{"formula": "Cd2Zn3Se5", "sg": "I-4m2, #119", "xc": "r2SCAN+rVV10", "volume of the conventional unit cell [Å³]": 493.5, "number of formula units Z": 2}
{"formula": "SnCuO2", "sg": "P4mm, #99", "xc": "r2SCAN+D3(BJ)", "unit-cell volume (Z = 1) [Å³]": 63.82}
{"formula": "KCu2BN2", "sg": "I4/mmm", "xc": "DFT (PBEsol)", "conventional cell volume [Å³]": 139.9, "number of atoms in the cell": 12, "volume per atom [Å³]": 11.66}
{"formula": "MgPdTe4", "sg": "P21/c, #14", "xc": "DFT (PBEsol)", "cell volume [Å³]": 316.2, "number of formula units Z": 2, "volume per atom [Å³]": 26.35}